DFT results

Compound; Method; Remark; Harmonic lattice specific heat C_V at 500 K [J g⁻¹ K⁻¹]; Harmonic lattice specific heat C_V at 600 K [J g⁻¹ K⁻¹]
non-crystalline SiBON (30.7 at.% Si, 8.7 at.% B, 33.4 at.% O and 27.3 at.% N); r2SCAN+rVV10; "a learned potential made the glass; the cells have voids"; 1.01; 1.09